compound; space group; theory; result
K₄MnMo₄O₁₅; #147; DFT-HSE06; computed Eg 4.0 eV
LiYSe2; R-3m; DFT-r2SCAN; "Li c-axis RMS displacement at 298 K 0.187 Å; rms displacement of Li perpendicular to c at 298 K 0.211 Å; Y c-axis RMS displacement at 298 K 0.109 Å; rms displacement of Y perpendicular to c at 298 K 0.086 Å; Se c-axis RMS displacement at 298 K 0.096 Å; rms displacement of Se perpendicular to c at 298 K 0.094 Å"
hexagonal Re(10-10) grown on tetragonal La₂O₂Te(103); -; r²SCAN+rVV10; "shortest distance across the interface 2.01 Å; interfacial dipole energy 1.88 eV"
monolayer MoSe2 on Cu(111); -; r²SCAN+rVV10; "unrelaxed separation energy per unit area 0.913 J/m^2; interlayer distance 2.485 Å; contact work function 4.958 eV; sheet-induced vacuum level shift -0.573 eV"